## Hf2CN (space group #166)
PBE results
remark: doubtful: it includes the strain energy of another functional's geometry
heat of formation: -1.42 eV per atom

## Ru2PbSrO6 (space group #121)
PBEsol results
heat of formation: -1.46 eV per atom

## BeCd4Se2Te3 (space group #44)
r2SCAN results
calculated E_g (direct): 1.196 eV

## ThBa2P2S (space group #194)
r²SCAN+rVV10 results
calculated VBM–CBM gap: 1.12 eV